Computed values

Calculations on orthorhombic Pt5BaSi3 (Cmcm) with HSE06 yield a calculated band gap of 0.00 eV.
Calculations on bütschliite K2CaC2O6 with vdW-DF3-opt2 yield an enthalpy of formation of -2.17 eV/atom.
Calculations on cubic CaBa3GeN4 (P2_13) with r²SCAN yield a density ρ of 4.77 g/cm3, an E_hull (compound itself excluded from the hull) of 228 meV/atom and a cohesive energy E_c of 4.02 eV/atom.
With PBEsol, we obtain for the (001) surface of TiV5 (P-1) a specific surface energy of 2.52 J m-2.
With DD-r²SCANH with spin-orbit coupling, we obtain for monoclinic Ba3Ge4P6 (P2_1/m) an E_g^dir − E_g (DD-r2SCANH) of 0.02 eV.
Calculations on tetragonal CsRbSe2H2 (I4/m) with r²SCAN+rVV10 yield an enthalpy of formation of -0.86 eV/atom.
With r²SCAN, we obtain for Sc4CSe3 (I4/mmm) a plasma frequency of 3.74 eV, a Fermi velocity v_F (rms) of 4.67 ×10⁵ m/s, a ρ_0λ product of 17.7 ×10⁻¹⁶ Ω m², a lowest free-carrier plasma energy of 2.76 eV, a max. plasma freq. of 4.14 eV and a ρλ product along the best axis of 15.1 ×10⁻¹⁶ Ω m².
With r²SCAN, we obtain for a H interstitial defect in GaN a (+/-) level relative to the valence band maximum of 2.22 eV.
Calculations on cubic NiSr2O4 (Fd-3m) with r²SCAN+U (remark: has imaginary modes; without LO-TO splitting) yield a highest phonon wavenumber at q = 0 (without LO–TO splitting) of 575 1/cm.
With r²SCAN+U, we obtain for cubic SnAmCrEuO6 (F-43m) a C_abs/V of a small sphere in water (400–700 nm) of 0.76 μm²/μm³ and a C_abs/V of a small sphere in water (700–1350 nm) of 0.14 μm²/μm³.
Calculations on hexagonal Ga2Ca (P6_3/mmc) with HSE06+SOC yield a n_i at 300 K of 3.6e+20 cm⁻³, a n_i at 600 K of 3.7e+20 cm⁻³ and a n_i at 900 K of 4.1e+20 cm⁻³.
Calculations on monoclinic Cu5Pt (P2/m) with r²SCAN+rVV10 yield a calculated band gap of 0.00 eV.
Calculations on rhombohedral Al3In2P2Sb3 (R3m) with PET-MAD-S 1.6 (machine-learned potential) yield an enthalpy of formation of -0.30 eV/atom.
Calculations on rhombohedral V3CrMg2O8 (R-3) with r²SCAN+U yield a V_zz(Mg) of 0.29 ×10²¹ V/m², a η of the EFG at Mg of 0.00, a magnitude of the Mg quadrupole coupling constant of 1.39 MHz, a position of the highest-frequency peak in the magnesium NQR spectrum of 0.418 MHz, a V_zz(Cr) of -0.12 ×10²¹ V/m² and a η of the EFG at Cr of 0.00.
Calculations on triclinic La(H2PO2)3·H2O (P-1) with r²SCAN+rVV10 yield a volume per atom of 11.4 Å³/atom.
With HSE06, we obtain for rhombohedral Zn3CaSeTe3 (R3m) (at 2 GPa) a calculated band gap of 2.39 eV.
Calculations on orthorhombic perovskite VScO3 with r²SCAN+DMFT at 600 K yield a DMFT magnetic-ion character of the band-edge states (lesser of the two edge values, 0 if there is no gap or a broad band defines it) of 85 %.
Calculations on orthorhombic SnSc4SbN (Cmcm) with r²SCAN yield a bulk elastic modulus of 92 GPa.
Calculations on tetragonal BiAgMg2 (P4/mmm) with r²SCAN yield an ε′(633 nm) of -19 and an ε_2 at 633 nm of 18.
With r²SCAN, we obtain for cubic RhFe4Mo (F-43m) a V_zz(Mo) of 0.00 ×10²¹ V/m², a V_zz(Fe) of -5.34 ×10²¹ V/m², a η of the EFG at Fe of 0.00 and a V_zz(Rh) of 0.00 ×10²¹ V/m².
Calculations on tetragonal W4Nb4Ta (I4/mmm) with r²SCAN yield a volume per atom of 16.9 Å³/atom.
With r²SCAN+rVV10, we obtain for the triclinic C8H9CoNO6 (110) surface (P-1) (top layer H (out of HON), then 2 H (out of 3 H), H (out of 3 H), ON (out of HON) and 2 H, from the bulk band edges) a surface electron affinity χ of 2.91 eV.
Calculations on In0.125Al0.875As/Al0.0625Ga0.9375As on GaAs(001) with HSE06+SOC yield an electron barrier from the first layer into the second layer of -0.101 eV, a hole barrier from the first layer into the second layer of -0.395 eV, a calculated band gap E_g of the first layer of 1.87 eV and a calculated band gap E_g of the second layer of 1.37 eV.
With r²SCAN, we obtain for fluorite-type In2Au an energy below which phonons contribute half of the electrical resistivity at 77 K of 7.4 meV.
Calculations on monoclinic SbBO3 (Cc) with r²SCAN+rVV10 yield a mean Bader basin volume V_Bader of Sb of 19.2 Å³, a mean Bader basin volume V_Bader of B of 1.5 Å³ and a mean Bader basin volume V_Bader of O of 15.9 Å³.
Calculations on HfNbMn (I4mm) with r²SCAN yield a reflectivity (450 nm) of 62 %, a reflectivity (550 nm) of 57 %, a reflectivity (633 nm) of 58 % and a reflectivity (650 nm) of 58 %.
Calculations on interstitial Li in Sr2Hf3O8 (C2/m) with r²SCAN, against HSE06's band edges yield a donor depth below E_c of 0.55 eV and a deepest defect transition level, from the nearer of the VBM and CBM of 0.55 eV.
With r²SCAN+rVV10, we obtain for Rb2Ga2Se3 (C2/m) an energy above hull (E_hull) of 11 meV/atom, a cohesive energy E_c of 3.33 eV/atom and a density ρ of 4.41 g/cm3.
Calculations on Y substituting for Al in AlN (in the growth that favours it most) with r²SCAN with HSE06 band edges yield a formation energy (E_F = E_g/2) of 2.13 eV.
Calculations on an Ag antisite on the Cd site in tetragonal GaCd2AgS4 (I-42m) (in the growth that favours it most) with r²SCAN with HSE06 band edges yield a formation energy (E_F = E_g/2) of 0.34 eV.
Calculations on tetragonal GaFeRh2 (P4/mmm) with r²SCAN yield a nearest-neighbour bond length d(Rh–Fe) of 2.59 angstrom and a nearest-neighbour bond length d(Rh–Ga) of 2.59 angstrom.
With r²SCAN+rVV10, we obtain for tetragonal WSrO4 (P4/nbm) a density ρ of 6.50 g/cm3, an E_hull (compound itself excluded from the hull) of 44 meV/atom and a cohesive energy E_c of 6.50 eV/atom. In experiments on WSrO4 (tetragonal, I41/a), the density is 6.372 g/cm³ (X-ray).